(102)-oriented Y2Cu3Si surface (space group Pmm2) | RPBE (remark: on the Cu side of (102), next to Cu and Y) | E_ads(dissociated H2, adjacent fragments, RPBE): -0.71 eV